Computed values

When TiNbSi2Sb2 in P4mm is calculated with r²SCAN, the ε1 at 633 nm is 20 and the imaginary permittivity ε″ at 633 nm is 18.

We ran r²SCAN on YAu4Sn in P6/mmm and found that its ε1 at 633 nm is -16 and its imaginary permittivity ε″ at 633 nm is 17.

When ThAsTe in P4/nmm is calculated with r2SCAN+rVV10, the ε1 at 633 nm is 9.4 and the imaginary permittivity ε″ at 633 nm is 5.8.

When Y2MgPd3 in P-3m1 is calculated with r²SCAN, the ε1 at 633 nm is -8.4 and the imaginary permittivity ε″ at 633 nm is 4.8.

When Ca2AuGeSi2 in Fmmm is calculated with r²SCAN, the ε1 at 633 nm is 16 and the imaginary permittivity ε″ at 633 nm is 15.

We ran r²SCAN on Pt3GaB in P2_1/m and found that its ε1 at 633 nm is 1.8 and its imaginary permittivity ε″ at 633 nm is 19.

We ran r²SCAN on ScCo2Ge in Fm-3m and found that its ε1 at 633 nm is 14 and its imaginary permittivity ε″ at 633 nm is 18.

When ScZrMo4 in F-43m is calculated with r²SCAN, the ε1 at 633 nm is -3.6 and the imaginary permittivity ε″ at 633 nm is 39.